{"formula": "I-phase copper(I) tetrathiomolybdate", "xc": "the study of doping limits (r²SCAN+rVV10, against HSE06's band edges)", "n-type doping limit below the conduction band minimum [eV]": -0.25, "p-type Fermi-level pinning energy above the valence-band maximum [eV]": 0.32, "max(n-type doping limit below CBM, p-type doping limit above VBM) [eV]": 0.32}
{"formula": "wurtzite GaAs", "sg": "P63mc", "xc": "the study of doping limits (r²SCAN+rVV10, against HSE06's band edges)", "n-type doping limit below the conduction band minimum [eV]": -0.13, "p-type Fermi-level pinning energy above the valence-band maximum [eV]": -1.08}
{"formula": "Al2 O9 Sc4", "sg": "P21/c, no. 14", "xc": "the study of doping limits (r²SCAN, against HSE06's band edges)", "n-type doping limit below the conduction band minimum [eV]": 1.24, "p-type Fermi-level pinning energy above the valence-band maximum [eV]": 2.33}
{"formula": "ordered Hg0.75Zn0.25Te", "sg": "I-42m, no. 121", "xc": "the study of doping limits (r²SCAN+rVV10, against HSE06's band edges)", "n-type doping limit below the conduction band minimum [eV]": -0.31, "p-type Fermi-level pinning energy above the valence-band maximum [eV]": -0.44}
{"formula": "Mg1 Se4 Tm2", "sg": "Fd-3m, no. 227", "xc": "the study of doping limits (r²SCAN+rVV10, against HSE06's band edges)", "n-type doping limit below the conduction band minimum [eV]": -0.52, "p-type Fermi-level pinning energy above the valence-band maximum [eV]": 0.14, "lower of the n-type and p-type doping limits [eV]": -0.52}
{"formula": "tetragonal indium(III) sulfide", "xc": "the study of doping limits (r²SCAN, against HSE06's band edges)", "n-type doping limit below the conduction band minimum [eV]": -0.49, "p-type Fermi-level pinning energy above the valence-band maximum [eV]": 1.02}
{"formula": "ordered InSb0.75P0.25", "sg": "I-42m, no. 121", "xc": "the study of doping limits (r²SCAN+rVV10, against HSE06's band edges)", "n-type doping limit below the conduction band minimum [eV]": -0.78}
{"formula": "Ca2 N8 Si5", "sg": "Cc, no. 9", "xc": "the study of doping limits (r²SCAN, against HSE06's band edges)", "n-type doping limit below the conduction band minimum [eV]": 0.66, "p-type Fermi-level pinning energy above the valence-band maximum [eV]": 0.91}